Ba8Mn8O21 in Pm was studied in r2SCAN+U, where its electron band mass equals 15.00 mₑ.
YSn2N3 in P-3m1 was studied in GGA-PBEsol, where its wavenumber of the lowest-lying optical phonon at the Brillouin zone centre (negative if imaginary) equals -484.8 cm-1.
BaCa2Au4 in Immm was studied in r2SCAN meta-GGA, where its N(EF) including spin-orbit coupling equals 0.39 per eV per atom.
CaEu4F10 in Immm was studied in r2SCAN meta-GGA, where its hull distance equals 9 meV per atom, its atomization energy per atom equals 5.42 eV per atom and its ρ equals 5.90 g/cc.
Within evGW0@PBEsol, InGa3P3As in Pm is found to have a calculated band gap of 1.7 eV.
Fm-3m ZrB12(110) on R32 Ga7Te10(01-12) was studied in r2SCAN+rVV10, where its shortest nearest-neighbor distance across the interface equals 2.06 Å and its interface dipole (ID) equals 0.09 eV.
a-Si54C27H19 (2.405 g/cm3) was studied in r2SCAN+rVV10 (remark: a learned potential made the glass), where its Young's modulus equals 146.738 GPa, its mean nearest-neighbour bond distance equals 2.064 Å, its ΔEf equals 0.170 eV per atom and its mean normal stress (positive in compression) equals -0.341 GPa.
Mg3RhGa in Cmcm was studied in r2SCAN meta-GGA (remark: metallic, and in good metals electrons carry most of the heat), where its K/μ equals 2.00, its longitudinal sound velocity equals 5.33 km/s, its transverse elastic wave velocity vt equals 2.92 km/s, its average sound velocity equals 3.26 km/s, its Debye temperature TD equals 370 K and its glass limit of κ_lat equals 0.91 W/(m·K).
Hf2Bi in I4/mmm was studied in PET-MAD-S 1.6 (machine-learned potential), where its ΔEf equals -0.1 eV per atom.
Ca8Mg2Pt in C2/m was studied in r2SCAN meta-GGA, where its elastic constant C11 equals 33.4 GPa, its elastic constant C12 equals 17.6 GPa, its elastic constant C13 equals 19.4 GPa, its elastic constant C22 equals 37.1 GPa, its elastic constant C23 equals 13.5 GPa and its elastic constant C33 equals 43.8 GPa.
Within r2SCAN meta-GGA, Cm5Tc2O12 in C2/m is found to have an occupation number n_6d per Cm atom of 1.2, an occupied Cm 6d band center relative to the VBM of -3.73 eV, an occupation number n_5f per Cm atom of 7.1, an occupied Cm 5f band center relative to the VBM of -1.33 eV, a 4d orbital population per Tc atom (occupied states) of 4.8 and a mean energy of the filled technetium 4d states measured from the valence band edge of -4.10 eV.
BeZn3S4 in I-42m was studied in DFT-LDA (remark: doubtful: it includes the strain energy of another functional's geometry), where its ΔEf equals -1.0 eV per atom.
Cs2NdTbS4 in P-3m1 was studied in r2SCAN+rVV10 (remark: 4f levels left out), where its hull distance equals 5 meV per atom and its ρ equals 4.86 g/cc.
The (Ta_{Hf} + La_{Hf}) complex in polar orthorhombic HfO2 in Pca2_1 was studied in r2SCAN meta-GGA, where its pairing energy (> 0 is attractive) for (La_{Hf}-Ta_{Hf})^• from La_{Hf}^× + Ta_{Hf}^• equals 0.16 eV, its pairing energy (> 0 is attractive) for (La_{Hf}-Ta_{Hf})^× from La_{Hf}′ + Ta_{Hf}^• equals 0.31 eV, its pairing energy (> 0 is attractive) for (La_{Hf}-Ta_{Hf})′ from La_{Hf}′ + Ta_{Hf}^× equals 0.21 eV and its pairing energy (> 0 is attractive) for (La_{Hf}-Ta_{Hf})′′′ from La_{Hf}′ + Ta_{Hf}′′ equals 0.25 eV.
Within r2SCAN meta-GGA, Ba2TaN3 in C2/c (T = 600 K) is found to have a frequency at 50% cumulative lattice thermal conductivity for 100 nm grains of 47 cm-1 and a frequency at 90% cumulative lattice thermal conductivity for 100 nm grains of 713 cm-1.
Within r2SCAN+U, Na2HgNiF7 in Imma is found to have a net spin moment of 0.0 μB per atom.
Pd4InSn in C2/m was studied in r2SCAN meta-GGA, where its DOS at the Fermi level equals 0.37 per eV per atom.
Within r2SCAN+rVV10 shifted to the HSE06 gap, C2H2AgN3 in P-1 is found to have a direct absorption onset at α = 1 μm⁻¹ of 5.22 eV, a calculated blueshift of the absorption onset from the bandgap of 0.25 eV, a direct absorption onset at α = 10 μm⁻¹ of 5.86 eV, an α_direct at λ = 589 nm of 0.00 per μm and a theoretical maximum power conversion efficiency of a 0.5 μm thick solar cell from direct absorption of 0.0 %.
InCu4Sn in F-43m was studied in MS1, where its atomic volume equals 15 A^3/atom.
Ca4FeNi2C5 in C2/m (under biaxial strain of -1.5% in the (001) plane) was studied in HSE06 hybrid DFT (remark: not the ground state; doubtful: the run may have ended in a false, metastable or unconverged electronic or spin state), where its atomic volume equals 16 A^3/atom.
Within r2SCAN+rVV10, the (10-10) surface of BaMg2P2 in P-3m1 (ending in half a plane of Ba over MgP, from the bulk band edges) is found to have a surface ionization potential of 3.0 eV.
Zn2NiSbO6 in P2_1/m was studied in r2SCAN+U, where its magnitude of CQ(Sb) equals 210 MHz and its frequency of the uppermost Sb NQR line equals 59.8 MHz.
Pt4NiAl2Ru3 in Amm2 was studied in MACE-MPA-0 (machine-learned potential), where its incompressibility equals 230 GPa.
MgMn4O8 in R-3m was studied in r2SCAN+U shifted to the HSE06 gap, where its zero-frequency electronic refractive index equals 2.24, its high-frequency dielectric constant equals 5.00, its n(589 nm) equals 2.37, its optical birefringence (λ → ∞) equals 0.238, its birefringence value (Δn) at λ = 589 nm equals 0.275 and its direct absorption onset at α = 1 μm⁻¹ equals 2.96 eV.
tetragonal ZrSiO4(100)/hexagonal InGaO3(0001) was studied in r2SCAN+rVV10, where its ideal work of separation equals 1.08 J m⁻², its shortest nearest-neighbor distance across the interface equals 2.10 Å and its interface dipole (ID) equals 1.40 eV.
The neutral v_{Ca} defect (16-fold site) in Ca3Pt2Ni7 in R-3m (pure-element reservoirs, 36-atom supercell) was studied in GGA-PBEsol, where its defect formation energy equals 2.9 eV.
tetragonal AlInP2(100) [zincblende (110)]/monoclinic Nb2O5(100) was studied in r2SCAN+rVV10, where its ideal work of separation equals 0.828 J m⁻², its shortest nearest-neighbor distance across the interface equals 1.71 Å and its interface dipole (ID) equals -0.182 eV.
Gd4IrIn in F-43m was studied in r2SCAN meta-GGA, where its DOS at the Fermi level equals 0.72 per eV per atom.
Zr3Co2Si7 in P2/m was studied in r2SCAN meta-GGA, where its DOS at the Fermi level equals 0.34 per eV per atom.
Os2O5 in C2/m was studied in r2SCAN meta-GGA, where its incompressibility equals 144 GPa.
LaYRu2Si4 in Pm was studied in r2SCAN meta-GGA, where its G-modulus equals 64.4 GPa, its Young's modulus equals 166 GPa, its Poisson coefficient equals 0.29, its ρ equals 6.12 g/cc, its bulk modulus equals 131 GPa and its elastic anisotropy index Aᵁ equals 0.70.
Fe5RhIr2 in I4/mmm was studied in r2SCAN + SOC, where its MCA constant equals -5.49 MJ/m³, its magnetocrystalline anisotropy (MCA) equals -0.72 meV per magnetic atom and its spin-only saturation magnetization μ₀M_s equals 2.06 T.